PBEsol on HSE06 bands + SOC gives r-BS an electron mobility at 300 K (mean over directions) of 162.2 cm²/(V s), an electron mobility at 300 K (in the basal plane) of 199.7 cm²/(V s), an electron mobility at 300 K (along c) of 87.32 cm²/(V s), a hole mobility at 300 K (mean over directions) of 167.1 cm²/(V s), a hole mobility at 300 K (in the basal plane) of 92.68 cm²/(V s) and a hole mobility at 300 K (along c) of 316.0 cm²/(V s). PBEsol on HSE06 bands + SOC predicts that ordered Ge0.25Si0.75 (Pmma, orthorhombic) (+1% strain applied along the [100] axis) (remark: doubtful) has an electron mobility at 300 K (mean over directions) of 958.8 cm²/(V s), an electron mobility at 300 K (along the stress) of 1792 cm²/(V s), an electron mobility at 300 K (across the stress, on average) of 542.4 cm²/(V s), a hole mobility at 300 K (mean over directions) of 1053 cm²/(V s), a hole mobility at 300 K (along the stress) of 662.6 cm²/(V s) and a hole mobility at 300 K (across the stress, on average) of 1248 cm²/(V s). PBEsol on HSE06 bands + SOC predicts that AuScS2 (R-3m, rhombohedral) has an electron mobility at 300 K (mean over directions) of 51.15 cm²/(V s), an electron mobility at 300 K (in the basal plane) of 52.79 cm²/(V s), an electron mobility at 300 K (along c) of 47.86 cm²/(V s), a hole mobility at 300 K (mean over directions) of 135.6 cm²/(V s), a hole mobility at 300 K (in the basal plane) of 116.3 cm²/(V s) and a hole mobility at 300 K (along c) of 174.2 cm²/(V s).